First-principles data

r2SCAN meta-GGA predicts that NaTl3Br4 [Cmmm] (+1% uniaxial strain along [010]) has a largest Na–ligand distance in the first coordination shell of 3.123 Å and an average transverse strain of -0.142 %.